DFT results

## CuBe [Cmcm]
DFT (r2SCAN) results
unit-cell volume (Z = 4): 77.20 Å³

## Sr4CaO5 [I4/m, no. 87]
PBEsol+D3 results
unit cell volume (20 atoms): 317.7 Å³

## AgCu2Ga5 [Cm, no. 8]
hybrid DFT (HSE06) results
unit cell volume: 255.7 Å³
number of formula units Z: 2
volume per atom: 15.98 Å³

## FeNi5 [Cmmm, no. 65]
hybrid DFT (HSE06) results
unit-cell volume: 133.6 Å³
number of formula units Z: 2